Compound, Symmetry, Case, Method, Tensile surface stress averaged over directions [N/m]
Mn2Au, I4/mmm, "(110) surface, ending in Mn2Au over Mn2Au", DFT-r2SCAN, 1.1
niobium(II) oxide (NbO), Pm-3m, "(110) slab, outermost layer half a layer of Nb2O2, subsurface NbO", DFT-r2SCAN, 0.7